Calculated properties

Q: What does r²SCAN give for triclinic Sm2ZnS2O14Te2 (P-1, no. 2)?
A: The mean Sm on-site force constant is 212 N/m, the mean Zn on-site force constant is 148 N/m, the mean Te on-site force constant is 490 N/m, the mean S on-site force constant is 1230 N/m and the mean O on-site force constant is 299 N/m.

Q: What does r2SCAN+rVV10 give for WC (11-20) (P-6m2) deposited on SrCO3 (100) (Pnma) (remark: this method failed a lab check: work of separation)?
A: The W_sep is 1.20 J m⁻².

Q: What does SevenNet-0 (machine-learned potential) give for ScPdNi4 (F-43m) (+3% uniaxial strain along [110], other dimensions held)?
A: The minimum optical phonon frequency ω_min at the Γ point (imaginary modes negative) is 79.75 cm^-1.

Q: What does r²SCAN give for the silicon-carbon pair (Si_{Ge}–C_{Ge}) in Ge?
A: The lowest energy found at a separation of 4.01 Å relative to the nearest-neighbor pair (charge state 0) is 0.15 eV, the lowest energy found at a separation of 4.71 Å relative to the nearest-neighbor pair (charge state 0) is 0.11 eV and the lowest energy found at a separation of 5.68 Å relative to the nearest-neighbor pair (charge state 0) is 0.12 eV.

Task: estimate the r²SCAN result for monoclinic Sc2Si9B36C (20-1) (Cm, no. 8) (terminated by Si3B3C over Si, from the bulk band edges).
Answer: surface EA 4.3 eV

Q: What does r2SCAN+rVV10 shifted to the HSE06 gap give for orthorhombic GaBa2SbS5 (Pnma, no. 62)?
A: The real part of the refractive index for E ∥ a at 589 nm is 2.52, the n (E ∥ b, λ = 589 nm) is 2.64 and the refractive index along the c axis at 589 nm is 2.56.

Q: What does r2SCAN with HSE06 band edges give for Se vacancy in Cu2AlBSe4 (I-4)?
A: The zero-phonon line for electron capture in charge state 0 is 1.34 eV, the Franck–Condon shift for electron capture at charge 0 is 0.22 eV, the average vibrational quantum for electron capture by a centre of charge 0 is 35 meV, the lower bound on the electron–phonon coupling strength (Huang–Rhys S) for electron capture at defect charge 0 is 6.3, the classical energy barrier to non-radiative electron capture by the defect in charge state 0 is 1.40 eV and the photoluminescence peak energy for radiative recombination of a conduction-band electron with the defect in charge state 0 is 1.12 eV.

Q: What does r²SCAN give for LaMnNi4 (Cmmm)?
A: The ε2^inter(3 eV) is 14 and the ε2^inter(5 eV) is 7.5.

Task: estimate the r²SCAN result for BaCo2GeAs (I4mm).
Answer: d ln μ/d ln V of the magnetic moment μ 3.45 and bulk modulus B 63.9 GPa

Q: What does HSE give for rhombohedral BiHf2As (R-3m, no. 166)?
A: The bulk modulus is 108 GPa.

Q: What does PET-OMat-S (machine-learned potential) give for Cu2ZnGeSe4 (I-4) (remark: without LO-TO splitting)?
A: The highest optical phonon frequency at Γ is 242 cm^-1.

Task: estimate the r²SCAN result for tetragonal Al3Zn4MgBa2 (P-4m2, no. 115).
Answer: local magnetic moment on Ba 0.03 Bohr magnetons and local magnetic moment on Mg 0.04 Bohr magnetons